First-principles data

When Co5IrNi2Si4 (I-42m) is calculated with RPA@r2SCAN, the E_mix (ref. Ir3NiSi2 and Co3NiSi2, both P-4m2) is 1.407 meV/atom.